compound	space group	theory	total magnetic moment [μB/formula unit]
Hf8CN4	No. 166	r2SCAN meta-GGA	0.00